First-principles data

CoNiB2 (Amm2), (111) surface, slab: large
functional: r2SCAN
H adsorption energy (r2SCAN): -0.45 eV
Cl adsorption energy (r2SCAN): -0.93 eV
r2SCAN adsorption energy of H relative to that of Cl: 0.48 eV

Rh3Ge7 (Im-3m)
functional: r2SCAN
H adsorption energy (r2SCAN): -0.139 eV
r2SCAN-calculated adsorption energy E_ads for CO: -1.33 eV
r2SCAN adsorption energy of H relative to that of CO: 1.19 eV